{"compound": "AgMnF3", "space_group": "Pm-3m", "method": "r2SCAN+U", "unit cell volume [Å³]": 70.10, "number of atoms in the cell": 5}